{"compound": "NaFe(SO4)F·2H2O", "space_group": "No. 11", "method": "r2SCAN+U", "θCW [K]": -45}
{"compound": "FeTi6Si2", "space_group": "No. 189", "method": "r2SCAN", "remark": "With all its spins parallel, the crystal lies 4.2 meV per spin above this order in r2SCAN, which is far less than in the model. So its spins don't follow the model, and none of these values can be relied on", "θCW [K]": -101}
{"compound": "Ti2ScSb", "space_group": "No. 63", "method": "r2SCAN", "remark": "The state that began with all its spins parallel has lost its moments, and lies 4.0 meV per spin above this order in r2SCAN, which is far less than parallel spins do in the model. So its spins don't follow the model, and none of these values can be relied on", "θCW [K]": -437}
{"compound": "FeLa4O8", "space_group": "No. 65", "method": "r2SCAN+U", "θCW [K]": -42}
{"compound": "SrAgS2O8", "space_group": "No. 2", "method": "r2SCAN", "θCW [K]": -25}
{"compound": "FeGd3O6", "space_group": "No. 36", "method": "r2SCAN+U", "θCW [K]": -52}
{"compound": "MnBi2Cs4Cl12", "space_group": "No. 166", "method": "r2SCAN+U+rVV10", "θCW [K]": -1.8}
{"compound": "NiNa2Si4O10", "space_group": "No. 2", "method": "r2SCAN+U", "θCW [K]": 4.9}
{"compound": "Sc2Mn3Co", "space_group": "Cmcm", "method": "r2SCAN", "θCW [K]": -994}
{"compound": "Fe3NaCl9", "space_group": "No. 9", "method": "r2SCAN+U+rVV10", "θCW [K]": -144}
{"compound": "Fe3TiHf2", "space_group": "No. 123", "method": "r2SCAN", "θCW [K]": 184}
{"compound": "CuRbCl3", "space_group": "No. 15", "method": "r2SCAN+U+rVV10", "θCW [K]": 0.20, "experiment": "CuRbCl3 (γ, C2): Curie-Weiss temperature -9 K (in the basal plane)"}